First-principles data

Ca2ZnIn (P4/mmm) | r2SCAN | wavelength (dip in reflectance): 550 nm | reflectance (dip in reflectance): 52 %
PbSmInBr6 (P-31c, #163) | r2SCAN+rVV10 | electron mass (in the ab plane): 2.5 m_e | electron mass (along c): 1.4 m_e
W2Fe3Co (P63/mmc, #194) | r2SCAN | permittivity at 633 nm (ε1): 4.4 | permittivity at 633 nm (ε2): 33
Au4MnNiGe2S8 (Amm2) | r2SCAN | density of states within about 0.4 eV of the Fermi level: 0.322 states/eV per atom | spin polarisation near the Fermi level: 10.97 % | largest spin moment on one atom: 4.144 μB
Ge2S3Se (P1, #1) | r2SCAN+D3(BJ) | highest zone-centre vibration of the computed cell: 440.5 cm⁻¹
yaroshevskite (Cu9V4O18Cl2) | r2SCAN | energy above hull: 0.0 meV/atom | cohesive energy: 4.77 eV/atom | density: 4.27 g/cm³
molybdenum diselenide (MoSe2) (R3m, #160) | r2SCAN+rVV10 | layer strain when freed: 0.0 % | layer spacing in the crystal: 6.53 Å | shortest contact between layers: 3.75 Å
Na14Mg2Te9 (P-3), Ca on Na's site, site 6g at 0.02 0.35 0.09 | r2SCAN+rVV10 with HSE06 band edges | transition level above valence band (+1/0): 2.95 eV | transition level below conduction band (+1/0): 0.08 eV
C11H10BrN3O (P-1, #2) | r2SCAN+rVV10 | elastic constant (C45): -3.5 GPa | elastic constant (C46): 5.5 GPa | elastic constant (C56): -3.5 GPa
NbVAl2 (I4/mmm, #139) | r2SCAN | states at the Fermi level per eV per atom of its element (Nb 4d): 0.60 | states at the Fermi level per eV per atom of its element (V 3d): 0.80 | states at the Fermi level per eV per atom of its element (Al 3p): 0.12
ZrIr3Si2 (C2/m, #12) | r2SCAN | mean Bader charge (Zr): 1.87 e | mean Bader charge (Ir): -1.50 e | mean Bader charge (Si): 1.31 e
LaCoNiAs2 (F222, #22) | optB88-vdW | density of states within about 0.4 eV of the Fermi level: 0.845 states/eV per atom | spin polarisation near the Fermi level: -21.94 % | largest spin moment on one atom: 0.468 μB
Na2SrGeI6 (R3, #146) | r2SCAN+rVV10 | electrons per atom (filled shells, Ge 4s): 2.0 | band centre from the valence band top (filled shells, Ge 4s): -6.16 eV | electrons per atom (filled shells, Ge 4p): 1.8 | electrons per atom (filled shells, I 5p): 5.5 | band centre from the valence band top (filled shells, I 5p): -1.34 eV
Sr5Bi2Te2S6 (P-3m1, #164) | HSE06 with spin–orbit coupling | undoped conductivity over relaxation time (a, 300 K): 1.7e-05 ×10¹⁸ per Ω m s | undoped conductivity over relaxation time (a, 600 K): 0.012 ×10¹⁸ per Ω m s | undoped conductivity over relaxation time (a, 900 K): 0.12 ×10¹⁸ per Ω m s
dittmarite-type NH4CoPO4·H2O | HSE06 | calculated least direct gap: 4.64 eV
CdZnS2 (Pmc21, #26), N at the S position, site 2b, x/a = 0.5, y/b = 0.35, z/c = 0.85 | r2SCAN with HSE06 band edges | zero phonon line (electron capture at charge 0): 1.91 eV | relaxation energy (electron capture at charge 0): 0.38 eV | mean phonon energy (electron capture at charge 0): 32 meV | lower bound on the Huang Rhys factor (electron capture at charge 0): 11.9 | classical barrier to nonradiative capture (electron capture at charge 0): 1.51 eV | emission peak if radiative (electron capture at charge 0): 1.52 eV
pyrochlore lanthanum hafnium oxide | r2SCAN+rVV10, at 300 K with vibrations | volume at 300 K with vibrations by r2SCAN: 14.24 Å³ per atom
α-W(110)/ScSi(111) interface | r2SCAN+rVV10 | work of separation: 4.53 J/m² | shortest distance across: 2.53 Å | contact potential: 0.929 eV
KCuBr2 (Cmcm, #63) | r2SCAN+rVV10 | mean Bader charge (K): 0.85 e | mean Bader charge (Cu): 0.51 e | mean Bader charge (Br): -0.68 e
CuZnAl4 (I41/amd, #141) | SevenNet-0 (machine-learned potential) | volume: 17.1 Å³/atom
Sr2Zn2Sn3 (Cmcm, #63) | r2SCAN | unscreened plasma energy of free electrons: 2.78 eV | least unscreened plasma energy over polarisations: 1.85 eV | lowest plasmon: 11.95 eV | sunlight absorbed by an opaque piece: 43 % | daylight through a 10 nm film: 18 % | width of hyperbolic range: 0.00 eV
Be2AsI (I-42d, #122) | r2SCAN | bulk modulus: 50 GPa
Ba2Sr2As2O (I4/mmm) | r2SCAN+rVV10 | elastic constant (C11): 104 GPa | elastic constant (C12): 25.2 GPa | elastic constant (C13): 23.1 GPa | elastic constant (C33): 90.4 GPa | elastic constant (C44): 23.4 GPa | elastic constant (C66): 38.5 GPa
Fe5Pt4Ni (Pmmm) | HSE06 | density of states within about 0.2 eV of the Fermi level: 0.405 states/eV per atom | spin polarisation near the Fermi level: -53.36 % | largest spin moment on one atom: 3.460 μB